Task: estimate the r²SCAN result for a configurationally random alloy of Ba4Nb0.5Ta1.5O9 (space group P63/m).
Answer: energy of formation -3.21 eV per atom